Computed values

compound & symmetry & method & result \\
\hline
Ag2AuZn & I4/mmm & DFT (r2SCAN) & CIE L* 95; CIE 1976 a* coordinate -1; CIE 1976 b* coordinate 12; C*ab 12 \\
brownmillerite-type Sr₂Fe₂O₅ & Ima2 & r2SCAN+U+rVV10 & wavenumber of the softest optical phonon 111 cm-1 \\